First-principles data

r2SCAN+rVV10 run on KNa2BN2 in I4/mmm finished: total spin moment per formula unit = 0.00 μB
r2SCAN+U run on CsTlCu2O2 in P-4m2 finished: total spin moment per formula unit = 0.00 μB
r2SCAN meta-GGA run on Y3Cu4Ge4 in Immm finished: total spin moment per formula unit = 0.00 μB
r2SCAN+U run on zinc manganite in I41/a finished: total spin moment per formula unit = 0.00 μB
DFT (PBEsol) run on Co3Cu3Al2 in Amm2 (remark: another spin order may be lower) finished: total spin moment per formula unit = 2.23 μB
r2SCAN meta-GGA run on SrVO3 in P21/m finished: total spin moment per formula unit = 1.0 μB
DFT (PBE) run on Mn3Co3Ga2 in R-3m (remark: doubtful; another spin order may be lower) finished: total spin moment per formula unit = 2.48 μB
r2SCAN+rVV10 run on Sc6Ni16Ge7 in Fm-3m (remark: the magnetic order is undecided) finished: total spin moment per formula unit = 0.92 μB
r2SCAN meta-GGA run on Ag2RuTaO6 in R-3 finished: total spin moment per formula unit = 0.00 μB
r2SCAN+U run on CoMnPtO6 in P-31c finished: total spin moment per formula unit = 2.00 μB
r2SCAN+rVV10 run on Ba2AgP in Fm-3m finished: total spin moment per formula unit = 0.00 μB
HSE06 hybrid DFT run on SrCaSn2O6 in R-3 finished: total spin moment per formula unit = 0.00 μB
r2SCAN+rVV10 run on Lu2SeS2 in P3121 finished: total spin moment per formula unit = 0.00 μB
r2SCAN meta-GGA run on BaLa12Mn3Al4S28 in P3 (remark: the magnetic order is undecided) finished: total spin moment per formula unit = 5.00 μB
DFT (PBE) run on Ba3VTe4Br in I4/mcm finished: total spin moment per formula unit = 2.00 μB
r2SCAN+U run on black dioptase (copper metasilicate) finished: total spin moment per formula unit = 0.00 μB
r2SCAN meta-GGA run on gittinsite (CaZrSi2O7) finished: total spin moment per formula unit = 0.00 μB
MS1 run on Ca2Co2AgAuGe4 in C222 (remark: not the ground state) finished: total spin moment per formula unit = 3.21 μB
r2SCAN+rVV10 run on Nb6I13F in Cmc21 finished: total spin moment per formula unit = 0.00 μB
HSE06 hybrid DFT run on palmierite-type Ba3Nb2O8 finished: total spin moment per formula unit = 0.00 μB
r2SCAN meta-GGA run on RbK5Si6B18 in P-3m1 finished: total spin moment per formula unit = 0.00 μB
r2SCAN meta-GGA run on Gd3Ir7B2 in R-3m finished: total spin moment per formula unit = 21.45 μB
r2SCAN meta-GGA run on Co4Ni3 in R-3m finished: total spin moment per formula unit = 9.3 μB
r2SCAN meta-GGA run on KLaZrO4 in P-421m finished: total spin moment per formula unit = 0.00 μB